Calculated properties

According to Boltzmann equation in r2SCAN, with Sr's mass set to 137.3, tetragonal SrBa3B8S16 (P422, #89) (temperature: 300, mass of: Sr, mass: 137.3) has a r2SCAN Boltzmann-transport lattice thermal conductivity κ_lat at 300 K, averaged over x, y and z, with the mass of one element artificially changed of 7.86 W/(m·K), a lattice thermal conductivity along the most conductive direction at 300 K (BTE, r2SCAN, atomic mass of one element changed) of 18.63 W/(m·K), a r2SCAN BTE phonon thermal conductivity κ_ph in the direction of poorest heat conduction at 300 K, with one element assigned a different mass of 2.48 W/(m·K), a ratio of maximum to minimum directional lattice thermal conductivity at 300 K from the Boltzmann transport equation with r2SCAN and an altered atomic mass for one element of 7.50, a r2SCAN BTE isotope-pure κ_ph at T = 300 K, averaged over directions, with one element assigned a different mass of 8.25 W/(m·K) and a mean relative phonon linewidth at 300 K (BTE, r2SCAN, one element's mass changed) of 1.6 %.